DFT results

According to DFT-r2SCAN, NiZnGa (P63/mmc) has a r2SCAN logarithmically averaged phonon energy ħω_log of 11.5 meV and a λ⟨ω²⟩ of 69.4 meV². According to DFT-r2SCAN, Pd2AgAl (P4/mmm) has a r2SCAN logarithmically averaged phonon energy ħω_log of 15.4 meV and a λ⟨ω²⟩ (r2SCAN) of 81 meV². At the DFT-r2SCAN level, SrCuAl3 (I4mm) shows a r2SCAN logarithmically averaged phonon energy ħω_log of 20.3 meV and a λ⟨ω²⟩ (r2SCAN) of 186 meV². At the DFT-r2SCAN level, BaNb4O6 (P4/mmm) shows a r2SCAN logarithmically averaged phonon energy ħω_log of 29.5 meV and a λ⟨ω²⟩ (r2SCAN) of 352 meV².